CsCuF3 (I4/mcm) by r²SCAN+U -> unit cell volume 324.2 Å³, number of formula units Z 4, volume per atom 16.21 Å³
ZrFeH (Pmma) by hybrid DFT (HSE06) (remark: doubtful: the cells may be in different spin or electronic states, so their differences needn't come from the stated change) -> conventional cell volume (6 atoms) 73.82 Å³